Simulation summary

## VIr$_3$ (110)/MgAg (110)
r2SCAN+rVV10 results
interfacial work of separation: 3.66 J/m^2
shortest film–substrate distance: 2.64 Å
contact potential difference: 0.55 eV

## NaO (0001)/SrCO$_3$ (001)
r2SCAN+rVV10 results
interfacial work of separation: 0.96 J/m^2
shortest film–substrate distance: 2.22 Å
interface dipole potential: 0.65 eV

## Ta$_2$N (0001)/hexagonal BN (0001)
r2SCAN+rVV10 results
remark: this method failed a lab check: work of separation
interfacial work of separation: 0.74 J/m^2

## Nb (110)/trigonal GeO$_2$ (10$\bar{1}$0)
r2SCAN+rVV10 results
remark: this method failed a lab check: work of separation
interfacial work of separation: 3.64 J/m^2

## Pm-3m YPt3(111) on Pm-3m LaB6(111)
r2SCAN+rVV10 results
interfacial work of separation: 4.10 J/m^2
shortest film–substrate distance: 2.26 Å
contact potential difference: 0.504 eV

## P63/mmc Na3P(0001) on F-43m InP(111)B
r2SCAN+rVV10 results
interfacial work of separation: 1.16 J/m^2
shortest film–substrate distance: 2.46 Å
interface dipole potential: -1.64 eV

## ZrS$_2$ (0001)/SnO (001)
r2SCAN+rVV10 results
interfacial work of separation: 0.253 J/m^2
shortest film–substrate distance: 3.63 Å
interface dipole potential: 1.18 eV

## Au (001) deposited on ζ-Fe2N-structured Mo$_2$C (111)
r2SCAN+rVV10 results
interfacial work of separation: 3.07 J/m^2
work of adhesion W$_{ad}$ (at most 2γ_metal): 2.79 J/m^2
wetting angle θ: 0 degrees
interlayer distance at the interface: 1.33 Å

## Fm-3m Co2MnSi(110) on Pm-3m LaMg(110), fit 2
r2SCAN+rVV10 results
interfacial work of separation: 2.69 J/m^2
shortest film–substrate distance: 2.58 Å
contact potential difference: 1.41 eV

## ZrH$_2$ (112)/ZrSiS (001)
r2SCAN+rVV10 results
interfacial work of separation: 1.38 J/m^2
shortest film–substrate distance: 2.51 Å
contact potential difference: -1.60 eV

## rhombohedral Ga$_2$O$_3$ (0001)/PbS (111)
r2SCAN+rVV10 results
interfacial work of separation: 0.995 J/m^2
shortest film–substrate distance: 2.25 Å
interface dipole potential: 0.0408 eV

## P (010)/GaAs (110)
r2SCAN+rVV10 results
interfacial work of separation: 0.27 J/m^2
shortest film–substrate distance: 3.43 Å
interface dipole potential: 0.09 eV